Crystal & Space group & Theory & Result \\
\hline
Ca3Pt9B2As & P-3m1 & r2SCAN meta-GGA & enthalpy of formation -0.7 eV/atom \\
ZrNi2B2C & P4/nmm & r2SCAN meta-GGA & volume per atom 10 Å³/atom \\